Calculated properties

Compound & Space group & Theory & Result \\
\hline
CsCaP & P4/nmm & DFT-r2SCAN & net magnetization 0.0 μB per atom \\
RbK2GaI4 & P2/m & r²SCAN+rVV10 & enthalpy of formation -1.3 eV atom⁻¹ \\
Ag2PdPt3S8 & P2/m & DFT-r2SCAN & calculated minimum direct energy gap 0.57 eV; calculated E$_g$^SOC 0.22 eV \\
La$_4$CuTe$_3$ & P2/c, no. 13 & r²SCAN+rVV10 & electric field gradient (EFG) V$_{zz}$ at copper nuclei 4.33 ×10²¹ V/m²; electric field gradient asymmetry η at the copper nucleus 0.09; magnitude of e²qQ/h at the Cu site 23.0 MHz; highest Cu NQR frequency 11.5 MHz \\
SrHBr (strontium hydride bromide) & P4/nmm, no. 129 & DFT-r2SCAN & B/G 1.64; longitudinal sound velocity v$_L$ 3.92 km s⁻¹; shear wave velocity 2.27 km s⁻¹; average acoustic velocity 2.52 km s⁻¹; Debye temperature θ$_D$ 269 K; κ$_L$,min 0.60 W/mK \\
Y$_8$Ge$_5$S & I-4, no. 82 & DFT-r2SCAN & free-carrier plasma frequency 1.53 eV; rms electron group velocity at E$_F$ 2.02 ×10⁵ m/s; ρλ 44.6 ×10⁻¹⁶ Ω m²; minimum unscreened plasma frequency 1.51 eV; largest principal value of ω$_p$ 1.58 eV; product of bulk resistivity and mean free path (ρ$_{0λ}$) along the optimal axis 42.7 ×10⁻¹⁶ Ω m² \\
La$_3$Ga$_4$Ge$_4$ & P2/m, no. 10 & r²SCAN+rVV10 & net magnetization 0.0 μB per atom \\
Ag$_2$In$_2$Te$_3$S & C2, no. 5 & DFT-r2SCAN & volume per atom 31 A^3/atom \\